First-principles data

According to PET-MAD-S 1.6 (machine-learned potential), Ti3TaMg2C2 (space group P3m1) has an enthalpy of formation of -0.6 eV/atom.

At the r²SCAN+rVV10 with HSE06 band edges level, Se (10-10) with an AgAlSe2 (101) overlayer shows a VBO (AgAlSe2 relative to Se) of -0.28 eV and a CBO (AgAlSe2 relative to Se) of 0.46 eV.